With HSE06, we obtain for copper vanadium telluride (space group P4̄3m) a theoretical E_gap of 1.25 eV.
With r2SCAN, we obtain for La₂Cu₇Al₃ (space group P2/m) a theoretical E_gap of 0.00 eV.
Calculations on BaPaUO₆ (space group P3̄1c) with HSE06 yield a theoretical E_gap of 3.58 eV.
Calculations on C₁₅H₁₃NO₂ (space group P1̄) with HSE06 yield a theoretical E_gap of 2.22 eV.
Calculations on SmCoGe (space group P4/nmm) (lattice fixed to that of SmCoSi) with PBEsol yield a theoretical E_gap of 0.00 eV.
Calculations on KAsSe₂ (space group Cc) (structure from r2SCAN with the rVV10 vdW correction) with G0W0@HSE06 yield a theoretical E_gap of 3.04 eV.
With HSE06, we obtain for NiPd₃O₈ (space group C2/m) a theoretical E_gap of 0.96 eV.
With HSE06, we obtain for Cs₃AgMn₂Br₉ (space group P3̄m1) a theoretical E_gap of 0.00 eV.
Calculations on Ba7H12Br2 (space group P-6) with r2SCAN yield a theoretical E_gap of 3.79 eV.
Calculations on the (11-20) surface of AgAl7 (space group R-3m) (5.7 Å film) with HSE06 yield a theoretical E_gap of 0.00 eV.
Calculations on Li₂CuAsS₄ (space group Pc) with LC-ωPBE yield a theoretical E_gap of 7.51 eV.
With M06-2X, we obtain for CsK₂H₂F (space group Immm) a theoretical E_gap of 5.88 eV.
Calculations on VBrCl (space group P3m1) with HSE06 yield a theoretical E_gap of 4.20 eV.
Calculations on CsCl₂ (space group I4/mmm) with HSE06 yield a theoretical E_gap of 3.23 eV.
Calculations on CaAgBiS₃ (space group P2₁/m) with HSE06 yield a theoretical E_gap of 2.00 eV.
Calculations on CaPbTe2 (space group R-3m) with HSE06 yield a theoretical E_gap of 2.04 eV.
With HSE06+D3, we obtain for C₇H₃F₂N (space group P2₁/m) (pressurized to 3 GPa) a theoretical E_gap of 4.20 eV.
Calculations on Zn₂CoF₆ (space group R3) with r2SCAN+U yield a theoretical E_gap of 3.50 eV.
With HSE12s, we obtain for FePtPdCu (space group F4̄3m) a theoretical E_gap of 0.00 eV.
With HSE06, we obtain for Li₅SbS₃I₂ (space group Pnnm) a theoretical E_gap of 3.41 eV.
Calculations on LaTaNbRu₃ (space group I4/mmm) with HSE06 yield a theoretical E_gap of 0.00 eV.
With HSE06, we obtain for Ba₂Np₂O₇ (space group Imma) a theoretical E_gap of 2.52 eV.
Calculations on Rb2Sr2AsSb (space group P4mm) with HSE06 yield a theoretical E_gap of 1.59 eV.
Calculations on Cu₂CdVS₂Se₂ (space group Fmm2) with PBEsol yield a theoretical E_gap of 0.00 eV.
With HSE06, we obtain for Cs₂Ag₃Cu₃Ge₈Si₆S₂₄ (space group R3) a theoretical E_gap of 3.10 eV.
In experiments on unstrained BeSe (F-43m), the band gap is 4.0 eV. Calculations on B3 beryllium selenide (under biaxial strain of -1.2% in the (111) plane) with HSE06 yield a theoretical E_gap of 3.41 eV.
As measured, bulk HfO2 (phase not stated) has a band gap of 5.9 eV. Calculations on hafnium(IV) oxide (100) (space group Pmn2₁) (3.4 Å thick film) with HSE06 yield a theoretical E_gap of 5.67 eV.
Calculations on Ba₂Ni₅Ga₄ (space group Fmmm) with r2SCAN yield a theoretical E_gap of 0.00 eV.
With r2SCAN, we obtain for Ca₂YAg₃ (space group Cmmm) a theoretical E_gap of 0.00 eV.
With r2SCAN+rVV10, we obtain for La₂FeCo (space group R3m) a theoretical E_gap of 0.00 eV.
Calculations on CoAg₂Cu (space group P4/mmm) (lattice fixed to that of CoPt₂Cu) with r2SCAN+SOC yield a theoretical E_gap of 0.00 eV.
With GW (G0W0@r2SCAN), we obtain for B₄N₃P (space group Cm) (under biaxial strain of -1% in the (001) plane) a theoretical E_gap of 1.85 eV.